## monoclinic CsTlPuTe3 in P2_1/m
r2SCAN+rVV10 results
E_hull: 66 meV atom⁻¹
cohesive energy per atom: 3.40 eV/atom
Fermi-level density of states: 0.37 per eV per atom
band value of the electronic specific heat coefficient: 5.28 mJ/(mol K²)
theoretical density: 6.74 g/cm^3
formation energy with SOC: -1.005 eV/atom

## orthorhombic La2Al3 in Cmce
DFT (r2SCAN) results
E_hull: 40 meV atom⁻¹
cohesive energy per atom: 4.20 eV/atom
Fermi-level density of states: 0.69 per eV per atom
band value of the electronic specific heat coefficient: 8.10 mJ/(mol K²)
theoretical density: 4.64 g/cm^3

## LiPbAs in R-3m
r2SCAN+rVV10 results
E_hull: 0.0 meV atom⁻¹
cohesive energy per atom: 3.04 eV/atom
Fermi-level density of states: 0.005 per eV per atom
band value of the electronic specific heat coefficient: 0.036 mJ/(mol K²)
theoretical density: 6.63 g/cm^3
formation energy with SOC: -0.412 eV/atom

## CaPd4P2 in Cmmm
DFT (r2SCAN) results
E_hull: 31 meV atom⁻¹
cohesive energy per atom: 4.40 eV/atom
Fermi-level density of states: 0.36 per eV per atom
band value of the electronic specific heat coefficient: 5.88 mJ/(mol K²)
theoretical density: 7.82 g/cm^3

## Hf2AuN in Cmcm
DFT (r2SCAN) results
E_hull: 0.0 meV atom⁻¹
cohesive energy per atom: 6.51 eV/atom
Fermi-level density of states: 0.25 per eV per atom
band value of the electronic specific heat coefficient: 2.40 mJ/(mol K²)
theoretical density: 15.23 g/cm^3
formation energy with SOC: -1.294 eV/atom

## monoclinic La2Mg3Cu2 in C2/m
DFT (r2SCAN) results
E_hull: 29 meV atom⁻¹
cohesive energy per atom: 3.11 eV/atom
Fermi-level density of states: 0.50 per eV per atom
band value of the electronic specific heat coefficient: 8.26 mJ/(mol K²)
theoretical density: 4.76 g/cm^3

## rhombohedral La4MgAl2 in R-3m
DFT (r2SCAN) results
E_hull: 72 meV atom⁻¹
cohesive energy per atom: 3.75 eV/atom
Fermi-level density of states: 0.97 per eV per atom
band value of the electronic specific heat coefficient: 16.03 mJ/(mol K²)
theoretical density: 4.85 g/cm^3

## trigonal YPd3In2 in P-3m1
DFT (r2SCAN) results
E_hull: 23 meV atom⁻¹
cohesive energy per atom: 4.30 eV/atom
Fermi-level density of states: 0.41 per eV per atom
band value of the electronic specific heat coefficient: 5.88 mJ/(mol K²)
theoretical density: 9.46 g/cm^3

## rhombohedral Sc4Co2Ir in R-3m
DFT (r2SCAN) results
E_hull: 138 meV atom⁻¹
cohesive energy per atom: 5.08 eV/atom
Fermi-level density of states: 0.36 per eV per atom
band value of the electronic specific heat coefficient: 5.95 mJ/(mol K²)
theoretical density: 6.57 g/cm^3
formation energy with SOC: -0.405 eV/atom

## tetragonal HfAgGa2 in P4/mmm
DFT (r2SCAN) results
E_hull: 68 meV atom⁻¹
cohesive energy per atom: 4.04 eV/atom
Fermi-level density of states: 0.30 per eV per atom
band value of the electronic specific heat coefficient: 2.80 mJ/(mol K²)
theoretical density: 10.3 g/cm^3
formation energy with SOC: -0.306 eV/atom

## NbCo4Rh in F-43m
DFT (r2SCAN) results
E_hull: 8 meV atom⁻¹
cohesive energy per atom: 5.28 eV/atom
Fermi-level density of states: 1.02 per eV per atom
band value of the electronic specific heat coefficient: 14.40 mJ/(mol K²)
theoretical density: 9.64 g/cm^3

## monoclinic Pt2CuZn4 in P2_1/c
DFT (r2SCAN) results
E_hull: 104 meV atom⁻¹
cohesive energy per atom: 3.37 eV/atom
Fermi-level density of states: 0.25 per eV per atom
band value of the electronic specific heat coefficient: 4.20 mJ/(mol K²)
theoretical density: 11.12 g/cm^3
formation energy with SOC: -0.327 eV/atom

## Ba3Sr2Ag3 in Cmcm
DFT (r2SCAN) results
E_hull: 40 meV atom⁻¹
cohesive energy per atom: 2.46 eV/atom
Fermi-level density of states: 0.76 per eV per atom
band value of the electronic specific heat coefficient: 14.32 mJ/(mol K²)
theoretical density: 4.72 g/cm^3

## tetragonal La2Ir3PdGe4 in P-4m2
DFT (r2SCAN) results
E_hull: 19 meV atom⁻¹
cohesive energy per atom: 5.75 eV/atom
Fermi-level density of states: 0.61 per eV per atom
band value of the electronic specific heat coefficient: 14.3 mJ/(mol K²)
theoretical density: 10.97 g/cm^3
formation energy with SOC: -0.854 eV/atom

## monoclinic NiBi2 in C2/m
DFT (r2SCAN) results
E_hull: 21 meV atom⁻¹
cohesive energy per atom: 3.05 eV/atom
Fermi-level density of states: 0.46 per eV per atom
band value of the electronic specific heat coefficient: 3.27 mJ/(mol K²)
theoretical density: 10.94 g/cm^3
formation energy with SOC: 0.072 eV/atom

## monoclinic Ca3Au4In7 in C2/m
DFT (r2SCAN) results
E_hull: 21 meV atom⁻¹
cohesive energy per atom: 3.20 eV/atom
Fermi-level density of states: 0.36 per eV per atom
band value of the electronic specific heat coefficient: 11.9 mJ/(mol K²)
theoretical density: 8.58 g/cm^3
formation energy with SOC: -0.592 eV/atom

## hexagonal YbGaAl in P6_3/mmc
DFT (r2SCAN) results
E_hull: 39 meV atom⁻¹
cohesive energy per atom: 3.36 eV/atom
Fermi-level density of states: 0.66 per eV per atom
band value of the electronic specific heat coefficient: 4.65 mJ/(mol K²)
theoretical density: 7.33 g/cm^3
formation energy with SOC: -0.552 eV/atom

## tetragonal Hf2Ru3Ga in P4/mmm
DFT (r2SCAN) results
E_hull: 11 meV atom⁻¹
cohesive energy per atom: 6.47 eV/atom
Fermi-level density of states: 0.34 per eV per atom
band value of the electronic specific heat coefficient: 4.86 mJ/(mol K²)
theoretical density: 12.83 g/cm^3
formation energy with SOC: -0.731 eV/atom

## orthorhombic Sc2IrGa6 in Cmmm
DFT (r2SCAN) results
E_hull: 75 meV atom⁻¹
cohesive energy per atom: 4.14 eV/atom
Fermi-level density of states: 0.31 per eV per atom
band value of the electronic specific heat coefficient: 6.57 mJ/(mol K²)
theoretical density: 7.61 g/cm^3
formation energy with SOC: -0.556 eV/atom

## trigonal SrScRuO6 in P312
DFT (r2SCAN) results
E_hull: 155 meV atom⁻¹
cohesive energy per atom: 5.38 eV/atom
Fermi-level density of states: 0.33 per eV per atom
band value of the electronic specific heat coefficient: 7.02 mJ/(mol K²)
theoretical density: 4.29 g/cm^3

## orthorhombic TaCrAl in Amm2
DFT (r2SCAN) results
E_hull: 68 meV atom⁻¹
cohesive energy per atom: 5.18 eV/atom
Fermi-level density of states: 0.56 per eV per atom
band value of the electronic specific heat coefficient: 3.93 mJ/(mol K²)
theoretical density: 9.76 g/cm^3
formation energy with SOC: -0.169 eV/atom

## MoCrC in P21/c
DFT (r2SCAN) results
E_hull: 66 meV atom⁻¹
cohesive energy per atom: 5.62 eV/atom
Fermi-level density of states: 0.64 per eV per atom
band value of the electronic specific heat coefficient: 4.53 mJ/(mol K²)
theoretical density: 7.68 g/cm^3

## monoclinic Ca2AuZn2 in C2/m
DFT (r2SCAN) results
E_hull: 40 meV atom⁻¹
cohesive energy per atom: 2.60 eV/atom
Fermi-level density of states: 0.55 per eV per atom
band value of the electronic specific heat coefficient: 6.45 mJ/(mol K²)
theoretical density: 5.84 g/cm^3
formation energy with SOC: -0.504 eV/atom

## Hf4WIn3 in P4/mmm
DFT (r2SCAN) results
E_hull: 79 meV atom⁻¹
cohesive energy per atom: 5.23 eV/atom
Fermi-level density of states: 0.72 per eV per atom
band value of the electronic specific heat coefficient: 13.60 mJ/(mol K²)
theoretical density: 12.33 g/cm^3
formation energy with SOC: -0.154 eV/atom